DFT-r2SCAN run on nickel-tungsten-tantalum-boron glass (50 at.% Ni, 17 at.% W, 8 at.% Ta and 25 at.% B) (remark: a learned potential made the glass; not converged) finished: S(300 K) = 0.1 uV/K
DFT-r2SCAN run on orthorhombic Cd3BeO4 [No. 31] finished: frequency ω of the strongest infrared-active mode = 607 cm⁻¹, absolute infrared intensity of the most intense band = 958 km/mol, combined IR intensity of all vibrational modes = 5172 km/mol, maximum polar-mode LO frequency ωLO = 763 cm⁻¹